Simulation summary

KTi3Cl6 (potassium titanium chloride) in R-3
functional: r2SCAN+rVV10
remark: the magnetic order is undecided
magnetic moment: 0.00 μB per formula unit

BiVO4 in P3212
functional: r²SCAN
total spin moment: 0.00 μB per formula unit

Ag5PtCl12 (silver platinum chloride) in P-1
functional: r2SCAN+rVV10
magnetic moment: 3.00 μB/formula unit

Ce$_3$GaN in Pm$\bar{3}$m, #221
functional: r²SCAN
magnetic moment per formula unit: 2.70 μB

Cs2BaHg2F4 in P-1
functional: r2SCAN+rVV10
total magnetic moment per formula unit: 0.00 Bohr magnetons

Mg$_{30}$NiCrO$_{32}$ in P4/mmm, #123
functional: r2SCAN+U
magnetic moment: 6.00 μB/formula unit

TiMoN$_2$ in P3m1, #156
functional: GGA-PBEsol
total spin moment: 0.24 μB per formula unit

Ca$_2$NiWO$_6$ in Fm$\bar{3}$m, #225
functional: LDA+U
remark: other calculations of this phase find no net moment
magnetic moment: 2.0 μB/formula unit

TaVO$_4$ in Cmmm, #65
functional: r2SCAN+rVV10
remark: other calculations of this phase find no net moment
total magnetic moment per formula unit: 2.00 μB

KDy2CuO4 in P63/mmc
functional: r2SCAN+U
remark: 4f moments left out
magnetic moment: 0.00 μB per formula unit

Mn5Ga6 in Immm
functional: HSE
remark: doubtful: it relaxed to a cell whose proportions differ from the given one's by over 8%; another spin order may be lower
total magnetic moment per formula unit: 19.96 μB

TaN (tantalum mononitride) in P$\bar{6}$2m, #189
functional: r²SCAN
net magnetic moment: 0.00 μB/formula unit